Simulation summary

formula	space group	case	functional	remark	result
Ti(0001) on NbO(110) (niobium monoxide structure)	-	-	r2SCAN+rVV10	this method failed its lab check	work of separation (WoS) 4.25 J/m²; W_adh (upper limit 2 × metal surface energy) 4.25 J/m²; contact angle 40 degrees
Al5Sb2As3	Cm	-	r2SCAN	doubtful	mh* (harmonic average over directions) 0.255 m₀
Sr₃Ni₄In₂	C2/m	-	r2SCAN	-	volume 22.6 A^3/atom
TaCuSi	Pnma	gap: HSE06	r2SCAN, with independent particles	-	film thickness required to reach an optical density of 3 at 193 nm 42 nm; optical constant n of the film at a wavelength of 193 nm 2.32; film k at 193 nm 2.47
NaInSn₂Sb₄	I-4	-	r2SCAN	-	volumetric mass density 4.90 g/cm^3; decomposition energy ΔEd (compound minus competing phases) 102 meV/atom; E_coh 2.62 eV/atom
HfO2	Pca21	Al on Hf's site next to Mg on Hf's site	HSE06	shallow levels aren't counted	minimum stable defect charge q -3 e
Mg₂Al₂S₅	P-3m1	free holes	r2SCAN + SOC	-	maximum power factor divided by relaxation time at 300 K 8.7 ×10¹⁰ W/(m K² s); maximum power factor divided by relaxation time at 600 K 19 ×10¹⁰ W/(m K² s); maximum power factor divided by relaxation time at 900 K 31 ×10¹⁰ W/(m K² s)
RbHSO₃	P-1	-	B3LYP	-	computed band gap 6.75 eV
Ra₃SrPo₄	Cmmm	-	r2SCAN + SOC	-	spin-orbit-induced spin splitting in the valence band 0.00 meV; spin-splitting parameter α of the valence band 0.00 eV Å; CB spin splitting 0.00 meV; conduction-band spin-splitting coefficient α 0.00 eV Å
Dy₃BeCrS₇	P6₃	300 K	r2SCAN	-	size of cubic forces relative to harmonic forces in per cent for classical thermal motion 17; percent 4-phonon contribution to τ⁻¹ of heat-carrying phonons 5; percentage contribution of tunneling to thermal conductivity 11
K₂Li₂PtO₄	C2/m	+1% [001] uniaxial strain, lateral dimensions fixed	HSE06	-	lowest ω_opt(Γ) (< 0 if imaginary) 82.97 cm-1
Li₂CdHfF₈	I-4	-	r2SCAN shifted to the HSE06 gap	-	direct absorption onset at α = 1 μm⁻¹ 8.40 eV; computed absorption onset relative to the band gap 0.20 eV; direct absorption onset at α = 10 μm⁻¹ 8.81 eV; direct-transition absorption coefficient α(589 nm) 0.00 per μm; maximum theoretical PV efficiency for a 0.5-micrometer-thick absorber (direct absorption only) 0.0 %
chalcopyrite MgGeP₂	-	-	a fit to the RPA's screening (on r2SCAN's bands)	-	inverse screening length 1.19 Å⁻¹
rock-salt LuTe	Fm-3m	-	r2SCAN+rVV10	-	ΔHf -1.26 eV/atom
BaMgSi	Pnma	free holes	HSE06 + SOC	-	S (300 K, doping 1e+18 cm⁻³) 545 μV K⁻¹; S (300 K, doping 1e+19 cm⁻³) 349 μV K⁻¹; S (300 K, doping 1e+20 cm⁻³) 158 μV K⁻¹; S (300 K, doping 1e+21 cm⁻³) 37 μV K⁻¹
Zn2V3O8	C2/m	neutral Zn vacancy, Zn-rich	r2SCAN+U	-	change in total magnetization 2 μB